[DFT-r2SCAN] tetragonal Mg4HfPd5 intermetallic (space group P4/mmm, #123): width of hyperbolic range = 0.00 eV, mean interband ε2 from 800 to 2500 nm = 25
[r²SCAN and r²SCAN+rVV10] rhombohedral As2Se2S (space group R-3m, #166): highest polar longitudinal frequency = 281 cm-1
[DFT-r2SCAN] tetragonal Ti2NbTe (titanium niobium telluride) (space group P4/mmm, #123): interband ε2 (3 eV) = 17, interband ε2 (5 eV) = 8.9
[DFT-r2SCAN] Ba4Ag3Sn (space group Pmm2): elastic constant (C11) = 39.3 GPa, elastic constant (C12) = 16.3 GPa, elastic constant (C13) = 18.2 GPa, elastic constant (C22) = 45.8 GPa, elastic constant (C23) = 16.2 GPa, elastic constant (C33) = 34.3 GPa
[DFT-r2SCAN] CsGaS2-mC16 (space group C2/c): static dielectric constant = 7.8
[r²SCAN+rVV10] K2MgGeO4 (space group Pca21): density = 3.28 g/cm³, energy above competing phases = -7 meV/atom, cohesive energy = 4.64 eV/atom
[r²SCAN+rVV10] rhombohedral Na3LiU3Se8 (sodium lithium uranium selenide) (space group R-3m, #166): distance to the next valence band of its spin = 0.00 eV
[LDA (VWN)] trigonal Al4N3P (space group P3m1, #156): calculated band gap = 0.00 eV